compound	space group	method	remark	result
VSSe	P6$_{3}$mc	PBE+D3(BJ)	-	unit cell volume (Z = 2) 107.2 Å³
MgCdSi$_{2}$P$_{4}$	I$\bar{4}$	PET-OMat-S (machine-learned potential)	-	unit cell volume 342.7 Å³; number of formula units Z 2; volume per atom 21.42 Å³
In$_{3}$AlGaP$_{5}$	C222$_{1}$	HSE06	-	unit cell volume (40 atoms) 937.1 Å³
ZnZr3N4	I4/mmm	r2SCAN+D3(BJ)+SOC	-	unit cell volume (Z = 2) 185.1 Å³; volume per atom 11.57 Å³
PbZnSSe	P6$_{3}$mc	PBE	-	unit cell volume 211.6 Å³; number of atoms in the cell 8; volume per atom 26.46 Å³
PdIn	Pm-3m	PBE	-	unit cell volume 36.10 Å³; number of formula units Z 1
PbTa5C3Ge3	P3m1	PET-MAD-S 1.6 (machine-learned potential)	-	unit cell volume 216.1 Å³; number of formula units Z 1
BaSrTiNbO$_{6}$	Pmmm	PBE	-	unit cell volume (Z = 1) 132.1 Å³
K$_{2}$CdZnP$_{2}$	P$\bar{6}$m2	rVV10	-	unit cell volume 160.0 Å³; number of formula units Z 1; volume per atom 26.67 Å³
Hf$_{2}$VSi$_{2}$Ge	Cmmm	HSE06	-	unit cell volume 195.8 Å³; number of atoms in the cell 12; volume per atom 16.31 Å³
Cu$_{2}$RhIrRe$_{2}$S$_{8}$	I$\bar{4}$	HSE06	-	unit cell volume 1864 Å³; number of atoms in the cell 112
Li$_{2}$TlP	Fm$\bar{3}$m	r2SCAN	-	unit cell volume 283.6 Å³; number of atoms in the cell 16; volume per atom 17.72 Å³
TaMnAs2F	Ima2, orthorhombic	r2SCAN+rVV10	-	unit cell volume (20 atoms) 353.2 Å³; volume per atom 17.66 Å³
cubic CaTiO$_{3}$	-	vdW-DF3-opt2	-	unit cell volume (Z = 1) 57.20 Å³; volume per atom 11.44 Å³
Zr$_{3}$Zn$_{4}$In$_{2}$	C2/m	MACE-MPA-0 (machine-learned potential)	-	unit cell volume (Z = 2) 339.9 Å³
NbNi$_{3}$Te$_{4}$	P$\bar{4}$3m	r2SCAN	-	unit cell volume 190.6 Å³; number of formula units Z 1
TiCu$_{2}$Zn	Fm$\bar{3}$m	r2SCAN+rVV10	-	unit cell volume 206.6 Å³; number of atoms in the cell 16
TlF	P4/nmm	r2SCAN+rVV10	-	unit cell volume 81.35 Å³; number of atoms in the cell 4
Ti$_{6}$AlSn	P$\bar{3}$m1	HSE06	-	unit cell volume (Z = 2) 272.9 Å³; volume per atom 17.06 Å³
AsS$_{2}$	C2/m	rev-vdW-DF2	-	unit cell volume 508.5 Å³; number of atoms in the cell 24
Hf$_{4}$TaN$_{4}$	I4/m	MACE-MPA-0 (machine-learned potential)	-	unit cell volume 227.6 Å³; number of formula units Z 2
TaFe$_{4}$Si	Cmc2$_{1}$	r2SCAN	-	unit cell volume 301.2 Å³; number of formula units Z 4
Gd$_{2}$Pd$_{6}$In	P$\bar{3}$m1	SevenNet-0 (machine-learned potential)	-	unit cell volume (Z = 1) 177.1 Å³
Sr$_{2}$OsGa	R3m	vdW-DF-cx	-	unit cell volume (hexagonal axes) 375.7 Å³; number of atoms in the cell 12; volume per atom 31.31 Å³
zinc-blende ZnO	-	r2SCAN	-	unit cell volume (8 atoms) 94.07 Å³
Co$_{3}$Pd	P$\bar{6}$m2	PET-OMat-S (machine-learned potential)	-	unit cell volume 48.58 Å³; number of formula units Z 1
Y$_{2}$Pd$_{4}$Sn	R$\bar{3}$m	PBEsol	-	unit cell volume (hexagonal axes) 408.2 Å³; number of formula units Z 3; volume per atom 19.44 Å³
Rb$_{2}$W$_{2}$O$_{7}$	P$\bar{1}$	r2SCAN	-	unit cell volume (Z = 2) 387.0 Å³
Sc$_{6}$RhP$_{2}$	P$\bar{6}$2m	optB88-vdW	-	unit cell volume (Z = 1) 172.6 Å³; volume per atom 19.17 Å³
RuCoIr	P3m1	MACE-MPA-0 (machine-learned potential)	not the ground state	unit cell volume (3 atoms) 39.82 Å³
La$_{6}$ScAg$_{5}$	Cmmm	r2SCAN	-	unit cell volume 677.5 Å³; number of atoms in the cell 24
CaTiPt$_{6}$	P4/mmm	PET-MAD-S 1.6 (machine-learned potential)	-	unit cell volume (Z = 1) 128.2 Å³